{"compound": "orthorhombic CsCeSiSe4", "space_group": "P212121", "method": "r²SCAN+rVV10", "modulus of elasticity in shear [GPa]": 11.8, "Young modulus [GPa]": 30.0, "Poisson ratio": 0.27, "ρ [g/cm^3]": 4.73, "bulk modulus (K) [GPa]": 21.5, "elastic anisotropy index Aᵁ": 0.71, "observed": "CsCeSiSe4 (phase not stated): density 4.727 g/cm³ (single crystal, orthorhombic, calculated from X-ray cell)"}
{"compound": "tetragonal CuGa5Te8", "space_group": "P-42m", "method": "r²SCAN+rVV10", "modulus of elasticity in shear [GPa]": 22.9, "Young modulus [GPa]": 57.5, "Poisson ratio": 0.25, "ρ [g/cm^3]": 5.72, "bulk modulus (K) [GPa]": 39.0, "elastic anisotropy index Aᵁ": 0.75}
{"compound": "Heusler Ru2MnSb", "method": "r2SCAN meta-GGA", "modulus of elasticity in shear [GPa]": 107, "Young modulus [GPa]": 274, "Poisson ratio": 0.28, "ρ [g/cm^3]": 10.5, "bulk modulus (K) [GPa]": 211, "elastic anisotropy index Aᵁ": 0.13}
{"compound": "orthorhombic MgRhCuAu", "space_group": "Pmmm", "method": "r2SCAN meta-GGA", "modulus of elasticity in shear [GPa]": 50.5, "Young modulus [GPa]": 136, "Poisson ratio": 0.34, "ρ [g/cm^3]": 11, "bulk modulus (K) [GPa]": 144, "elastic anisotropy index Aᵁ": 2.9}
{"compound": "triclinic AgC3O2N4H3", "space_group": "P-1", "method": "r²SCAN+rVV10", "modulus of elasticity in shear [GPa]": 10.7, "Young modulus [GPa]": 28.2, "Poisson ratio": 0.31, "ρ [g/cm^3]": 2.95, "bulk modulus (K) [GPa]": 20.0, "elastic anisotropy index Aᵁ": 4.0}
{"compound": "cubic Mo6AlGe", "space_group": "Pm-3", "method": "r2SCAN meta-GGA", "modulus of elasticity in shear [GPa]": 133, "Young modulus [GPa]": 337, "Poisson ratio": 0.27, "ρ [g/cm^3]": 9.30, "bulk modulus (K) [GPa]": 244, "elastic anisotropy index Aᵁ": 0.17}
{"compound": "defect pyrochlore PbTcO3", "method": "r2SCAN meta-GGA", "modulus of elasticity in shear [GPa]": 77.3, "Young modulus [GPa]": 200, "Poisson ratio": 0.29, "ρ [g/cm^3]": 8.41, "bulk modulus (K) [GPa]": 163, "elastic anisotropy index Aᵁ": 0.15}
{"compound": "Ba2HfO4", "space_group": "I4/mmm", "method": "r2SCAN meta-GGA", "modulus of elasticity in shear [GPa]": 62, "Young modulus [GPa]": 159}